First-principles data

When Cd3Te2S (P3m1, #156) is calculated with r2SCAN+rVV10, the mean force-constant self-term for Cd is 81 N/m, the mean force-constant self-term for Te is 117 N/m and the mean force-constant self-term for S is 95 N/m.